DFT results

DFT-r2SCAN predicts that CuGdTeS [No. 14] has a size of the Cu NMR quadrupolar coupling C_Q of 9.54 MHz, a maximum copper nuclear quadrupole resonance (NQR) frequency of 4.86 MHz, a Te-site V_zz of 20.6 ×10²¹ V/m², a tellurium electric field gradient (EFG) asymmetry parameter of 0.59, a S-site V_zz of 2.97 ×10²¹ V/m² and a sulfur electric field gradient (EFG) asymmetry parameter of 0.60.

r2SCAN+rVV10 gives cupric iodate [No. 11] a ΔH_f of -0.46 eV per atom. Experimentally, Cu(IO3)2 (monoclinic) has a formation enthalpy of -411 kJ/mol.

DFT-r2SCAN predicts that Ca₈SrBa₆ [No. 148] has a magnetization M of 0.00 μB per atom.

GFN1-xTB (tight binding) gives PtRh₆ [No. 12] a Hill shear modulus of 64.73 GPa, an E_Hill of 173.3 GPa, a ν_VRH of 0.339, a longitudinal acoustic velocity (polycrystalline average) of 4.508 km/s, a transverse sound velocity v_t of the polycrystalline aggregate of 2.226 km/s and an elastic Debye temperature θ_D of 303.4 K.

GW (G0W0@r2SCAN) gives Ge₂SeTe [No. 8] a calculated band gap of 0.71 eV.

DFT-r2SCAN gives Ba3Bi4O12 [Im-3m] (remark: metallic, and in good metals electrons carry most of the heat) a κ_e (Wiedemann–Franz, 300 K) of 15 W/(m·K), a B/G of 1.65, a longitudinal speed of sound of 5.37 km/s, a S-wave velocity V_S of 3.11 km/s, a mean sound velocity v_m of 3.45 km/s, a characteristic Debye temperature Θ of 404 K and a lower limit of lattice thermal conductivity of 1.0 W/(m·K).

DFT-r2SCAN predicts that In₂Pd₄LaBa [No. 187] has a bulk modulus of 63 GPa.

r2SCAN+rVV10 predicts that HgLiCsTe₂ [No. 119] has an E_above_hull of 0.0 meV/atom, an atomisation energy per atom of 2.55 eV per atom, a density of 5.97 g cm⁻³ and a formation energy with SOC of -0.928 eV per atom.

r2SCAN+rVV10 with HSE06 band edges predicts that an Y₃TaO₇(100)/GaSb(110) heterostructure has a valence band step from GaSb to Y₃TaO₇ of -3.45 eV and a conduction band step from GaSb to Y₃TaO₇ of 1.00 eV.

r2SCAN+U+rVV10 gives CsSrTiBr6 [P1] an effective density of states in the valence band at 300 K of 1.6e+20 cm⁻³, a separation of the two highest valence bands in the VBM spin channel of 1.02 eV and a ΔE to VB top of opposite spin of 1.11 eV.

PET-OMat-S (machine-learned potential) predicts that tungsten diarsenide [No. 12] has a lowest Γ-point phonon frequency excluding acoustic modes (imaginary reported as negative) of 123.5 cm⁻¹.

DFT-r2SCAN predicts that Au8In2Si [Cm] has a maximum ρλ over the transport axes of 20.5 ×10⁻¹⁶ Ω m².

r2SCAN+rVV10 with HSE06 band edges predicts that F-43m CdTe(110) on P-4m2 HgCdTe2(112) [zincblende (110)], fit 3 (remark: not checked against measurements) has a valence band step from HgCdTe₂ to CdTe of -0.21 eV and a conduction band step from HgCdTe₂ to CdTe of 0.64 eV.

DFT-r2SCAN gives Sr2MgPd2Zn [Ibam] an unscreened Drude plasma energy of 3.36 eV, a minimum unscreened plasma energy over polarizations of 2.21 eV, a lowest bulk plasmon energy of 6.39 eV, a plasmonic FOM (−Re ε/Im ε) at 633 nm of 1.0, a solar energy absorption of an opaque layer of 34 % and a daylight transmission at 10 nm thickness of 40 %.

DFT-HSE06 gives the random-alloy phase of AgInSeS [No. 122] a calculated fundamental gap including spin–orbit effects of 1.18 eV and a calculated band-gap bowing of 0.00 eV.

DFT-r2SCAN predicts that TaHf₂Ca₃N₆ [No. 12] has a shortest nearest-neighbor distance of 2.149 Å.